Calculated properties

orthorhombic yttrium orthoaluminate, O 1s level
functional: hybrid DFT (HSE06)
core-level-to-VBM binding energy difference: 526.62 eV

HfGeO4 (hafnium germanate) (space group I41/a), O 1s level, reference: IrO2, in space group 136
functional: DFT (r2SCAN)
core-level-to-VBM binding energy difference: 528.47 eV
binding energy shift ΔEB: -1.53 eV
initial-state term of the binding energy shift ΔEB: -3.38 eV
final-state contribution to the core-level shift: 1.85 eV

ZrSn(PO4)2 (space group C2/m), O 1s level, reference: IrO2, in space group 136
functional: DFT (r2SCAN)
core-level-to-VBM binding energy difference: 529.63 eV
binding energy shift ΔEB: -0.37 eV
initial-state term of the binding energy shift ΔEB: -2.72 eV
final-state contribution to the core-level shift: 2.35 eV

Ba3Si2B6O16 (space group P-1), Ba 3d level, reference: barium, in space group 229
functional: DFT (r2SCAN)
core-level-to-VBM binding energy difference: 778.19 eV
binding energy shift ΔEB: -2.31 eV
initial-state term of the binding energy shift ΔEB: -4.71 eV
final-state contribution to the core-level shift: 2.41 eV

Y7ScO12 (space group C2/c), Sc 2p level, reference: scandium, in space group 194
functional: DFT (r2SCAN)
core-level-to-VBM binding energy difference: 398.71 eV
binding energy shift ΔEB: 0.41 eV
initial-state term of the binding energy shift ΔEB: -2.26 eV
final-state contribution to the core-level shift: 2.67 eV

Y6MoO12 (space group R-3), Mo 3d level, reference: molybdenum, in space group 229
functional: DFT (r2SCAN)
core-level-to-VBM binding energy difference: 230.72 eV
binding energy shift ΔEB: 2.82 eV
initial-state term of the binding energy shift ΔEB: 1.45 eV
final-state contribution to the core-level shift: 1.37 eV

Ca2V2O7 (space group P-1), O 1s core level
functional: hybrid DFT (HSE06)
core-level-to-VBM binding energy difference: 526.35 eV

kagome-staircase nickel orthovanadate, Ni 2p3/2 level
functional: hybrid DFT (HSE06)
core-level-to-VBM binding energy difference: 851.37 eV

Sn3O4 (tritin tetroxide) (space group P21/c), Sn 3d5/2 level
functional: hybrid DFT (HSE06)
core-level-to-VBM binding energy difference: 482.35 eV

Sr3P6O6N8 (space group P-3), Sr 3d level, reference: strontium, in space group 225
functional: DFT (r2SCAN)
core-level-to-VBM binding energy difference: 132.80 eV
binding energy shift ΔEB: -1.40 eV
initial-state term of the binding energy shift ΔEB: -3.42 eV
final-state contribution to the core-level shift: 2.02 eV

ordered Hf0.5Ti0.5O2 (space group P-1), Hf 4f7/2 level
functional: hybrid DFT (HSE06)
core-level-to-VBM binding energy difference: 13.48 eV

MgMoN2 (space group P63/mmc), Mg 2p3/2 level
functional: hybrid DFT (HSE06)
core-level-to-VBM binding energy difference: 49.68 eV